1. cubic W₃Re in #223: RPBE volume of the unit cell 129.9 Å³, number of atoms in the cell 8
2. monoclinic lutetium chloride in #12: DFT-r2SCAN unit cell volume 484.2 Å³, number of formula units Z 4
3. tetragonal MgCdPt₂In₂ in #115: PET-OMAD-S (machine-learned potential) cell volume V 126.8 Å³, number of formula units Z 1
4. orthorhombic NiGe in Pnma: DFT-PBEsol unit cell volume 104.9 Å³, number of atoms in the cell 8
5. rhombohedral Ga₂SbCl in #166: PET-OMat-S (machine-learned potential) conventional cell volume (hexagonal axes) 307.8 Å³, number of formula units Z 3
6. monoclinic Lu₈Bi₇TaO₃₂ in #5: r²SCANh unit-cell volume (Z = 2) 1188 Å³, volume per atom 12.38 Å³
7. orthorhombic Rb(H₂SeO₃)(HSeO₃) in #19: DFT-r2SCAN unit-cell volume 664.3 Å³, number of formula units Z 4
8. rhombohedral Au₂RuBr₆ in #148: optPBE-vdW unit cell volume (hexagonal axes) 732.2 Å³, number of atoms in the cell 27
9. tetragonal CoBe₂Zn₂ in #139: DFT-r2SCAN unit cell volume (Z = 2) 105.6 Å³, volume per atom 10.56 Å³
10. SmCdSn in P-62m: DFT-r2SCAN cell volume 235.4 Å³, number of atoms in the cell 9, volume per atom 26.16 Å³
11. orthorhombic Cs₂TiBr₄I₂ in #71: DFT-PBEsol cell volume V 647.1 Å³, number of atoms in the cell 18, volume per atom 35.95 Å³
12. cubic Tl₃GaSb₄ in #215: r²SCAN+rVV10 cell volume (8 atoms) 276.1 Å³
13. ThRu2Ge2 in I4/mmm: DFT-r2SCAN unit cell volume 182.3 Å³, number of atoms in the cell 10
14. tetragonal TaSiAs in #129: DFT-PBEsol unit cell volume (6 atoms) 95.05 Å³
15. zinc-blende aluminum arsenide in #216: GFN1-xTB (tight binding) volume of the unit cell (8 atoms) 173.6 Å³
16. orthorhombic TaNb₂CN₂ in #71: DFT-PBE unit cell volume 131.1 Å³, number of formula units Z 2
17. hcp aluminum in #194: revPBE volume of the conventional unit cell (2 atoms) 33.23 Å³, volume per atom 16.61 Å³
18. orthorhombic BaAg₂ZrTe₄ in #35: vdW-DF-C09 unit-cell volume (16 atoms) 507.0 Å³
19. monoclinic La₈As₂Te₄SeS in #12: DFT-HSE06 unit-cell volume (32 atoms) 985.6 Å³
20. TlMn3O6 in C2/m: r²SCAN+rVV10 unit cell volume (20 atoms) 280.6 Å³
21. HfWCo in Fmmm: DFT-PBEsol unit cell volume 363.1 Å³, number of formula units Z 8
22. tetragonal aluminum phosphide in #136: DFT-r2SCAN conventional cell volume (Z = 4) 172.0 Å³
23. monoclinic CaNi₂In₂ in #12: r²SCAN+rVV10 conventional cell volume (10 atoms) 197.4 Å³, volume per atom 19.74 Å³
24. LiGeSbTe3 in P3m1: r²SCAN+rVV10 cell volume V (Z = 1) 166.7 Å³